{"formula": "Ba4Bi2Se", "sg": "I4/mmm", "xc": "MACE-MPA-0+D3(BJ) (machine-learned potential)", "unit-cell volume [Å³]": 652.5, "number of atoms in the cell": 14}
{"formula": "MgCd2F6", "sg": "#162", "xc": "PET-MAD-S 1.6+D3(BJ) (machine-learned potential)", "unit cell volume (Z = 1) [Å³]": 116.6}
{"formula": "Ta2RuAl3", "sg": "#166", "xc": "PET-OMAD-S (machine-learned potential)", "unit cell volume (hexagonal axes, 18 atoms) [Å³]": 271.8}
{"formula": "ScRh4In3", "sg": "#139", "xc": "r2SCAN+rVV10", "unit cell volume [Å³]": 259.4, "number of atoms in the cell": 16}
{"formula": "GeGa2Se2Te2", "sg": "#119", "xc": "DFT-r2SCAN", "unit-cell volume [Å³]": 346.7, "number of atoms in the cell": 14, "volume per atom [Å³]": 24.76}
{"formula": "LiAlC2O6", "sg": "#148", "xc": "DFT (LDA)", "unit cell volume (hexagonal axes) [Å³]": 248.6, "number of atoms in the cell": 30, "volume per atom [Å³]": 8.287}
{"formula": "TaW3Ag2", "sg": "#65", "xc": "PET-OMat-S (machine-learned potential)", "volume of the unit cell [Å³]": 203.1, "number of formula units Z": 2}
{"formula": "rock-salt InN", "sg": "Fm-3m", "xc": "DFT-PBE", "unit cell volume [Å³]": 103.6, "number of atoms in the cell": 8}
{"formula": "YZrIrO6", "sg": "#14", "xc": "DFT-HSE06", "unit-cell volume (Z = 4) [Å³]": 425.9}
{"formula": "thortveitite-type manganese(II) diarsenate", "xc": "PET-OMat-S (machine-learned potential)", "remark": "not the ground state", "unit cell volume [Å³]": 291.9, "number of atoms in the cell": 22}
{"formula": "Li3Ag9Au4Te8", "sg": "#5", "xc": "r2SCAN+rVV10", "cell volume V (48 atoms) [Å³]": 1108, "volume per atom [Å³]": 23.08}
{"formula": "MgCd2ZnTe3S", "sg": "Cm", "xc": "DFT (LDA)", "volume of the unit cell (16 atoms) [Å³]": 464.5}
{"formula": "V2F5", "sg": "#15", "xc": "r2SCAN+U+rVV10", "volume of the conventional unit cell (Z = 4) [Å³]": 332.6}
{"formula": "NaCaPt6Au2B2", "sg": "#191", "xc": "DFT-r2SCAN", "cell volume V [Å³]": 199.0, "number of formula units Z": 1, "volume per atom [Å³]": 16.58}
{"formula": "ScFeC2", "sg": "#129", "xc": "DFT-r2SCAN", "remark": "doubtful", "volume of the conventional unit cell [Å³]": 82.67, "number of atoms in the cell": 8, "volume per atom [Å³]": 10.33}
{"formula": "In4GaP4As", "sg": "#119", "xc": "DFT-HSE06", "cell volume V [Å³]": 501.9, "number of formula units Z": 2}